Simulation summary

| crystal | symmetry | case | method | result | expt. |
|---|---|---|---|---|---|
| Ir<sub>2</sub>LaB<sub>2</sub>C | I4/mmm | - | DFT (r2SCAN) | density ρ 11.74 g/cm³; E<sub>compound</sub> − E<sub>competing</sub> phases 68 meV/atom; atomization energy per atom 7.00 eV per atom; DOS(E<sub>F</sub>) 0.37 per eV per atom | - |
| GaTa4Te4Se4 | F-43m | - | DFT (PBE) | density ρ 8.05 g/cm³; atomization energy per atom 4.84 eV per atom; DOS(E<sub>F</sub>) 0.87 per eV per atom | - |
| RhPS | Pca2<sub>1</sub> | - | DFT (r2SCAN) | density ρ 6.06 g/cm³; E<sub>compound</sub> − E<sub>competing</sub> phases -215 meV/atom; atomization energy per atom 4.80 eV per atom | RhPS (pyrite type): density = 6.14 g/cm³ (298 K, X-ray density) |
| Zr<sub>2</sub>B<sub>2</sub>S | P6<sub>3</sub>/mmc | - | DFT (PBE) | density ρ 5.97 g/cm³; E<sub>compound</sub> − E<sub>competing</sub> phases 21 meV/atom; atomization energy per atom 6.85 eV per atom; DOS(E<sub>F</sub>) 0.13 per eV per atom | - |
| antifluorite Rb<sub>2</sub>S | - | - | DFT (r2SCAN) | density ρ 2.870 g/cm³; mean NN distance 3.366 Å; length of lattice vector a 7.774 Å; mean S-site bond distance (CN = 8) 3.366 Å | density = 2.912 g/cm³ (C1), a = 7.665 Å (fluorite or antifluorite type) |
| ThUO2N2 | R-3m | - | r2SCAN+rVV10 | density ρ 11.02 g/cm³; atomization energy per atom 7.43 eV per atom | - |
| RuCoBaP<sub>2</sub> | I-4m2 | - | r2SCAN+rVV10 | density ρ 6.41 g/cm³; E<sub>compound</sub> − E<sub>competing</sub> phases 5 meV/atom; atomization energy per atom 5.17 eV per atom; DOS(E<sub>F</sub>) 0.33 per eV per atom | - |
| Mg2Ag | Imma | - | DFT (r2SCAN) | density ρ 4.46 g/cm³; E<sub>compound</sub> − E<sub>competing</sub> phases 33 meV/atom; atomization energy per atom 2.22 eV per atom; DOS(E<sub>F</sub>) 0.27 per eV per atom | - |
| MoCa<sub>2</sub>Cl<sub>6</sub> | Imma | - | r2SCAN+U | density ρ 2.74 g/cm³; E<sub>compound</sub> − E<sub>competing</sub> phases 132 meV/atom | - |
| FeCuCs<sub>2</sub>Br<sub>6</sub> | I4/mmm | - | r2SCAN+rVV10 | density ρ 4.99 g/cm³; E<sub>compound</sub> − E<sub>competing</sub> phases 20 meV/atom; atomization energy per atom 3.16 eV per atom | - |
| PbMg | P4/mmm | - | DFT (r2SCAN) | density ρ 7.50 g/cm³; E<sub>compound</sub> − E<sub>competing</sub> phases 65 meV/atom; atomization energy per atom 2.33 eV per atom; DOS(E<sub>F</sub>) 0.39 per eV per atom | - |
| LiBO2 | Pnma | - | DFT (r2SCAN) | density ρ 2.16 g/cm³; E<sub>compound</sub> − E<sub>competing</sub> phases 22 meV/atom; atomization energy per atom 5.90 eV per atom | LiBO2 (P21/c): density = 2.18 g/cm³ |
| LaB<sub>6</sub> | Pm-3m | - | DFT (r2SCAN) | density ρ 4.73 g/cm³; E<sub>compound</sub> − E<sub>competing</sub> phases -183 meV/atom; atomization energy per atom 6.50 eV per atom; DOS(E<sub>F</sub>) 0.11 per eV per atom | density = 4.7 g/cm³, cohesive energy = 6.249 eV per atom (atomisation enthalpy at 298 K, laser-induced fluorescence) |
| NiKO<sub>2</sub> | C2/m | - | r2SCAN+U | density ρ 3.14 g/cm³ | - |
| VO<sub>2</sub>F | P3<sub>1</sub> | - | r2SCAN+U | density ρ 3.53 g/cm³; E<sub>compound</sub> − E<sub>competing</sub> phases -13 meV/atom | - |
| Be<sub>2</sub>EuGe<sub>2</sub> | P4/nmm | - | DFT (r2SCAN) | density ρ 6.44 g/cm³; atomization energy per atom 3.88 eV per atom; DOS(E<sub>F</sub>) 0.29 per eV per atom | - |
| Rh<sub>4</sub>LaB | P6/mmm | no spin | DFT (r2SCAN) | density ρ 9.95 g/cm³; atomization energy per atom 5.88 eV per atom; DOS(E<sub>F</sub>) 0.997 per eV per atom | - |
| Sb<sub>2</sub>PoSe<sub>2</sub> | R-3m | - | rev-vdW-DF2 | density ρ 6.85 g/cm³; E<sub>compound</sub> − E<sub>competing</sub> phases 71 meV/atom; DOS(E<sub>F</sub>) 0.01 per eV per atom | - |
| CsNi2Te2 | I4/mmm | - | DFT (r2SCAN) | density ρ 6.20 g/cm³; E<sub>compound</sub> − E<sub>competing</sub> phases 50 meV/atom; atomization energy per atom 3.37 eV per atom; DOS(E<sub>F</sub>) 0.74 per eV per atom | - |
| GaInS<sub>3</sub> | Cmc2<sub>1</sub> | - | r2SCAN+rVV10 | density ρ 4.18 g/cm³; E<sub>compound</sub> − E<sub>competing</sub> phases -9 meV/atom; atomization energy per atom 3.78 eV per atom | - |
| Sr5Ge3 | I4/mcm | - | DFT (r2SCAN) | density ρ 4.14 g/cm³; E<sub>compound</sub> − E<sub>competing</sub> phases 7 meV/atom; atomization energy per atom 3.24 eV per atom; DOS(E<sub>F</sub>) 0.25 per eV per atom | - |
| NiBaGe | Pnma | - | DFT (r2SCAN) | density ρ 5.90 g/cm³; E<sub>compound</sub> − E<sub>competing</sub> phases -40 meV/atom; atomization energy per atom 4.07 eV per atom; DOS(E<sub>F</sub>) 0.65 per eV per atom | - |
| ZrNBr | P4/nmm | - | r2SCAN+rVV10 | density ρ 5.33 g/cm³; E<sub>compound</sub> − E<sub>competing</sub> phases 142 meV/atom; atomization energy per atom 5.89 eV per atom | - |
| K3Cr2O4F4 | C2 | - | r2SCAN+U | density ρ 2.53 g/cm³ | - |
| Gd<sub>2</sub>LiRbO<sub>4</sub> | Cmcm | - | DFT (PBE) | density ρ 6.30 g/cm³; E<sub>compound</sub> − E<sub>competing</sub> phases -15 meV/atom; atomization energy per atom 5.53 eV per atom | - |
| ReFe<sub>2</sub>O<sub>6</sub> | P4<sub>2</sub>/mnm | - | r2SCAN+rVV10 | density ρ 6.98 g/cm³; E<sub>compound</sub> − E<sub>competing</sub> phases 47 meV/atom; atomization energy per atom 5.59 eV per atom | - |
| AgLi<sub>2</sub>F<sub>4</sub> | I4/mmm | - | DFT (r2SCAN) | density ρ 2.75 g/cm³; E<sub>compound</sub> − E<sub>competing</sub> phases 104 meV/atom; atomization energy per atom 3.64 eV per atom | - |
| Cd<sub>2</sub>Na | P6/mmm | - | DFT (r2SCAN) | density ρ 5.78 g/cm³; E<sub>compound</sub> − E<sub>competing</sub> phases 25 meV/atom; atomization energy per atom 1.19 eV per atom; DOS(E<sub>F</sub>) 0.36 per eV per atom | - |
| Sn<sub>2</sub>Pd<sub>3</sub>Mg<sub>3</sub>Ge | Imm2 | - | DFT (r2SCAN) | density ρ 6.47 g/cm³; E<sub>compound</sub> − E<sub>competing</sub> phases 52 meV/atom; atomization energy per atom 3.60 eV per atom; DOS(E<sub>F</sub>) 0.41 per eV per atom | - |
| BeNaSb | P2<sub>1</sub>3 | - | DFT (r2SCAN) | density ρ 3.55 g/cm³; E<sub>compound</sub> − E<sub>competing</sub> phases 162 meV/atom; atomization energy per atom 2.62 eV per atom | BeNaSb (Ni2In type, P63/mmc): density = 3.71 g/cm³ (directly measured density) |
| MnCeO<sub>3</sub> | Pnma | - | DFT (r2SCAN) | density ρ 6.66 g/cm³; atomization energy per atom 6.12 eV per atom; DOS(E<sub>F</sub>) 0.765 per eV per atom | - |
| BiCsOF<sub>2</sub> | Pnma | - | DFT (r2SCAN) | density ρ 6.24 g/cm³; E<sub>compound</sub> − E<sub>competing</sub> phases 27 meV/atom; atomization energy per atom 3.81 eV per atom | - |